compound & symmetry & method & result \\
\hline
PdCu$_4$As & F$\bar{4}$3m, #216 & SCAN & conventional cell volume (Z = 4) 310.3 Å³ \\
Y$_2$HfP$_3$ & I4/mmm, #139 & DFT (PBEsol) & volume of the conventional unit cell (12 atoms) 242.5 Å³; volume per atom 20.21 Å³ \\
CoMn$_7$(PO$_4$)$_{12}$ & P1, #1 & r2SCAN+U & volume of the conventional unit cell 782.0 Å³; number of formula units Z 1; volume per atom 11.50 Å³ \\
WMoSTe$_3$ & P3m1, #156 & rev-vdW-DF2 & cell volume V 139.6 Å³; number of atoms in the cell 6 \\
CaF2-type cobalt disilicide & - & DFT (PBEsol) & cell volume V (Z = 4) 151.4 Å³; volume per atom 12.62 Å³ \\
MoH & Fm$\bar{3}$m, #225 & DFT (PBE) & conventional cell volume (8 atoms) 70.56 Å³ \\
BaPdS & Cmcm, #63 & DFT (r2SCAN) & unit cell volume (Z = 4) 306.7 Å³ \\
Y4C5 & Pbam & DFT (r2SCAN) & volume of the unit cell 289.6 Å³; number of formula units Z 2; volume per atom 16.09 Å³ \\
La2Pd2Zn & P4/mbm & DFT (r2SCAN) & unit cell volume 237.2 Å³; number of atoms in the cell 10 \\
antiperovskite Lu$_3$AlC & - & DFT (r2SCAN) & unit cell volume (5 atoms) 105.0 Å³ \\
BaNbAsO$_5$ & Pnma, #62 & DFT (r2SCAN) & volume of the conventional unit cell 503.0 Å³; number of atoms in the cell 32 \\
MgZnGeO$_4$ & Imma, #74 & DFT (PBEsol) & volume of the conventional unit cell 296.4 Å³; number of formula units Z 4 \\